DFT results

r2SCAN+rVV10 run on I4/mmm WSi2(001) on Pmn21 Cu2MgSiSe4(010) (remark: this method failed a lab check: work of separation) finished: work of separation = 1.03 J/m²
DFT (r2SCAN) run on Al₄PtBa in No. 51 finished: interband ε2 (0.5 eV) = 27, interband ε2 (0.75 eV) = 27, interband ε2 (1 eV) = 29, interband ε2 (1.25 eV) = 26, interband ε2 (1.5 eV) = 28, interband ε2 (2 eV) = 21
hybrid DFT (HSE06) run on ScSr₂O₃Br in No. 129 finished: computed band gap = 5.54 eV
mBEEF run on HfScNO₂ in No. 24, ε_biax = +2% in the (001) plane finished: hole mass (harmonic mean over directions) = 0.967 m_e
DFT (r2SCAN) run on Li2ScGaCl6 in R3 finished: energy above hull = 68 meV/atom, cohesive energy = 3.71 eV/atom, density = 2.47 g/cm³
DFT (r2SCAN) run on ordered Mg₀.₅Zn₀.₅Se₀.₅S₀.₅ in No. 160 finished: largest Pockels coefficient = 1.60 pm/V, largest n3r = 18.0 pm/V, largest n3r over the permittivity along the field = 2.30 pm/V
DFT (r2SCAN) run on Ca3Pt2Zn2P4 in P-3m1 finished: field gradient Vzz (Zn) = 1.10 ×10²¹ V/m², field gradient's asymmetry (Zn) = 0.00, quadrupole coupling size (Zn) = 3.25 MHz, highest NQR line (Zn) = 0.974 MHz
r2SCAN with HSE06 band edges run on GdSi/Si(001) stack, with interfacial Pd (remark: this method failed its lab check; 4f levels left out) finished: electron barrier = 0.38 eV, hole barrier = 0.74 eV
r2SCAN+rVV10 run on silver difluoride (AgF₂) in No. 71 finished: electron mass (along a) = 1.2 m_e, electron mass (along b) = 17 m_e, electron mass (along c) = 28 m_e
DFT (r2SCAN) run on Sn₄Ga₂Ca₃ in No. 12 finished: interband ε2 (0.5 eV) = 35, interband ε2 (0.75 eV) = 18, interband ε2 (1 eV) = 17, interband ε2 (1.25 eV) = 13, interband ε2 (1.5 eV) = 15, interband ε2 (2 eV) = 20
r2SCAN+rVV10 with HSE06 band edges run on SnGeS₃ in No. 14, tin-site vacancy (remark: further charges may be stable) finished: transition level above valence band (+2/0) = 0.18 eV, transition level below conduction band (+2/0) = 1.99 eV, transition level above valence band (-1/-2) = 0.46 eV, transition level below conduction band (-1/-2) = 1.70 eV
DFT (r2SCAN) run on lutetium oxyhydride (LuHO) in No. 216 finished: distance to the next valence band = 2.07 eV
DFT (r2SCAN) run on Ga₉Pt₂Y₃ in No. 71 finished: mean Bader basin volume (Y) = 15.8 Å³, mean Bader basin volume (Pt) = 23.6 Å³, mean Bader basin volume (Ga) = 17.9 Å³
DFT (r2SCAN) run on Mn₃GeB in No. 221 finished: volume = 13.8 Å³ per atom
DFT (r2SCAN) run on BiLa₂NaO₆ in No. 14 finished: mean electron effective mass = 1.10 electron masses
r2SCAN+rVV10 run on (NH₄)₂Zn(H₂P₂O₇)₂·2H₂O in No. 2 finished: mean electron effective mass = 0.51 electron masses
DFT (r2SCAN) run on In₂Mg₆La in No. 123 finished: electrons per atom (filled shells, La 5d) = 2.2, band centre from the Fermi level (filled shells, La 5d) = -1.64 eV, electrons per atom (filled shells, La 4f) = 0.1, band centre from the Fermi level (filled shells, La 4f) = -1.01 eV, electrons per atom (filled shells, In 5s) = 1.4, band centre from the Fermi level (filled shells, In 5s) = -5.79 eV
PET-OMat-S (machine-learned potential) run on Heusler SnPd₂Hf in No. 225 finished: lowest optical phonon at the zone centre (negative if imaginary) = 80.08 cm⁻¹
MS-B86bl run on NbTiC in No. 156, 1/1 superlattice (remark: doubtful: it includes the strain energy of another functional's geometry) finished: formation energy = -0.58 eV per atom
r2SCAN with HSE06 band edges run on Tm/GaN(0001̄) stack (remark: this method failed its lab check; 4f levels left out) finished: electron barrier = 0.34 eV, hole barrier = 2.81 eV
HSE06+D3 run on Be₂PoTe in No. 33 finished: formation energy = -0.27 eV per atom
r2SCAN+U shifted to the HSE06 gap run on Cr₂FeFrO₈ in No. 147 finished: refractive index at 589 nm (across c) = 2.17, refractive index at 589 nm (along c) = 2.15
r2SCAN+rVV10 run on K₂SbCl₅ in No. 14 finished: mean Bader charge (K) = 0.87 e, mean Bader charge (Sb) = 1.67 e, mean Bader charge (Cl) = -0.68 e
DFT (r2SCAN) run on Pt₂Mg₃Ge₂ in No. 57 finished: volume = 17.8 Å³ per atom
r2SCAN with HSE06 band edges run on Cu2CdGeSeS3 in Cm, Al on Ge's site finished: transition level above valence band (0/-1) = 0.07 eV, transition level below conduction band (0/-1) = 1.34 eV
DFT (r2SCAN) run on trinickel boride (Ni₃B) in No. 11 finished: width of hyperbolic range = 0.00 eV, mean interband ε2 from 800 to 2500 nm = 44
DFT (r2SCAN) run on Sn₂PdRuNb₂ in No. 122 finished: mean Bader basin volume (Nb) = 16.1 Å³, mean Bader basin volume (Ru) = 21.4 Å³, mean Bader basin volume (Pd) = 21.5 Å³, mean Bader basin volume (Sn) = 21.9 Å³
r2SCAN+rVV10 run on C3H9NOSi in P21/c finished: hole mass (at 8° from c) = 4.5 m_e, hole mass (along b) = 8.5 m_e, hole mass (at 8° from the normal to the bc plane) = 14 m_e
DFT (r2SCAN) run on Zn₂PtBaP in No. 107 finished: resistivity times mean free path along worst axis = 17.8 ×10⁻¹⁶ Ω m²
DFT (LDA) run on Lu₂BaO₄ in No. 227 finished: volume = 16.1 Å³ per atom
r2SCAN+rVV10 run on Ti₃C₂Si in No. 194, at p = 6 GPa finished: density of states within about 0.4 eV of the Fermi level = 0.291 states/eV per atom
hybrid DFT (HSE06) run on Mg3HgSe4 in P-43m, interstitial Mg (remark: further charges may be stable) finished: transition level above valence band (+2/+1) = 2.22 eV, transition level below conduction band (+2/+1) = 0.11 eV, transition level above valence band (+1/0) = 2.30 eV, transition level below conduction band (+1/0) = 0.03 eV